Simulation summary

* orthorhombic Ga<sub>3</sub>AlPBi<sub>3</sub> [Pmm2]: DFT (PBEsol) volume of the conventional unit cell (8 atoms) 227.7 Å³
* rhombohedral Y<sub>2</sub>Ga<sub>5</sub>N<sub>7</sub> [R-3m]: PET-MAD-S 1.6 (machine-learned potential) volume of the conventional unit cell (hexagonal axes) 454.3 Å³, number of atoms in the cell 42
* rhombohedral InAu<sub>2</sub>Sb [R-3m]: MS0 volume of the conventional unit cell (hexagonal axes, Z = 3) 266.0 Å³
* cubic Mn<sub>3</sub>GaC [Pm-3m]: DFT (PBEsol) volume of the conventional unit cell (Z = 1) 53.13 Å³
* rhombohedral KInS<sub>2</sub> [R3m]: SCAN volume of the conventional unit cell (hexagonal axes, Z = 3) 286.7 Å³
* monoclinic BaSrHfTiO<sub>6</sub> [Cm]: DFT (PBE) volume of the conventional unit cell 270.1 Å³, number of atoms in the cell 20
* orthorhombic Sr<sub>4</sub>Ir<sub>2</sub>Pt<sub>2</sub>C<sub>3</sub>N [Fmmm]: SG4 volume of the conventional unit cell 915.2 Å³, number of formula units Z 4, volume per atom 19.07 Å³
* Ca2Ce2H9 [I4/mmm]: r2SCAN meta-GGA volume of the conventional unit cell 326.6 Å³, number of atoms in the cell 26
* EuH2 [Pnma]: r2SCAN meta-GGA volume of the conventional unit cell 160.3 Å³, number of formula units Z 4
* orthorhombic Ga<sub>2</sub>Al<sub>2</sub>PN<sub>3</sub> [Fmm2]: DFT (PBE) volume of the conventional unit cell 422.8 Å³, number of formula units Z 4
* tetragonal Sc<sub>2</sub>HfRu<sub>3</sub> [P4/mmm]: MACE-MPA-0 (machine-learned potential) volume of the conventional unit cell 100.7 Å³, number of atoms in the cell 6
* tetragonal Sr<sub>2</sub>SnTiO<sub>6</sub> [P4/mmm]: r2SCAN meta-GGA volume of the conventional unit cell (10 atoms) 127.4 Å³
* monoclinic BaSr<sub>2</sub>CaSe<sub>4</sub> [P2/m]: r2SCAN meta-GGA volume of the conventional unit cell 249.9 Å³, number of formula units Z 1
* K2Se5 [C2/m]: PET-MAD-S 1.6 (machine-learned potential) volume of the conventional unit cell (14 atoms) 410.9 Å³
* hexagonal tantalum diselenide [P6<sub>3</sub>/mmc]: PET-OMAD-S (machine-learned potential) volume of the conventional unit cell 146.6 Å³, number of formula units Z 2
* tetragonal La<sub>2</sub>YInN [P4/mmm]: DFT (PBEsol) volume of the conventional unit cell (5 atoms) 123.1 Å³, volume per atom 24.62 Å³
* Sr3Ag2O4Br2 [I4/mmm]: r2SCAN+rVV10 volume of the conventional unit cell 400.8 Å³, number of formula units Z 2, volume per atom 18.22 Å³
* monoclinic FePdSe<sub>4</sub> [P2<sub>1</sub>/c]: r2SCAN meta-GGA volume of the conventional unit cell (Z = 2) 215.1 Å³, volume per atom 17.92 Å³
* CoHfF6 [P-1]: r2SCAN+U volume of the conventional unit cell (Z = 2) 179.0 Å³, volume per atom 11.19 Å³
* tetragonal Zr<sub>2</sub>Ir<sub>2</sub>Zn [P4/mbm]: MACE-MPA-0 (machine-learned potential) volume of the conventional unit cell 183.0 Å³, number of formula units Z 2
* monoclinic ordered Sb<sub>2</sub>Se<sub>0.5</sub>Te<sub>2.5</sub> [C2/m]: DFT (PBEsol) volume of the conventional unit cell 612.4 Å³, number of atoms in the cell 20, volume per atom 30.62 Å³
* tetragonal Zr<sub>4</sub>Nb<sub>3</sub> [I4/mmm]: DFT (PBEsol) volume of the conventional unit cell 277.7 Å³, number of formula units Z 2, volume per atom 19.83 Å³
* NbMo2CN2 [P3m1]: SevenNet-0 (machine-learned potential) volume of the conventional unit cell (Z = 1) 64.28 Å³, volume per atom 10.71 Å³
* MgSc3Au2 [P4/mmm]: DFT (PBEsol) volume of the conventional unit cell (6 atoms) 119.8 Å³
* B11 TiAg: PET-OMAD-S (machine-learned potential) volume of the conventional unit cell (4 atoms) 66.05 Å³
* orthorhombic Al<sub>3</sub>TaO<sub>7</sub> [C222<sub>1</sub>]: HSEsol volume of the conventional unit cell 430.1 Å³, number of formula units Z 4, volume per atom 9.774 Å³
* Heusler LuPd<sub>2</sub>Sn: PET-OMAD-S (machine-learned potential) volume of the conventional unit cell (16 atoms) 290.3 Å³
* Cd2Zn3S4Se [R3m]: Stillinger-Weber (force field) volume of the conventional unit cell (hexagonal axes) 671.1 Å³, number of atoms in the cell 30
* fcc nickel hydride: DFT (PBEsol) volume of the conventional unit cell 49.50 Å³, number of formula units Z 4
* orthorhombic BaCe<sub>2</sub>EuO<sub>6</sub> [Pmc2<sub>1</sub>]: HSE06 hybrid DFT volume of the conventional unit cell (20 atoms) 325.8 Å³, volume per atom 16.29 Å³
* Tl4CdHgSi2Te8 [P-42m]: SCAN volume of the conventional unit cell (16 atoms) 513.9 Å³, volume per atom 32.12 Å³
* Ta2CrCu [P4/mmm]: r2SCAN meta-GGA volume of the conventional unit cell (Z = 1) 59.11 Å³